Computed values

At the DFT (r2SCAN) level, orthorhombic Sn2PtLa (Cmcm, No. 63) shows a cell volume V of 795.2 Å³ and a number of atoms in the cell of 32.